Calculated properties

r2SCAN+rVV10 gives InLaS3 [P2_1/m] (at T = 600 K) a frequency below which phonons contribute 50% of κ_L of 37 cm^-1 and a frequency below which phonons contribute 90% of κ_L of 125 cm^-1.
r2SCAN+U gives TiMnCa2O6 [P2_1/c] (at T = 600 K) a frequency below which phonons contribute 50% of κ_L of 96 cm^-1 and a frequency below which phonons contribute 90% of κ_L of 343 cm^-1.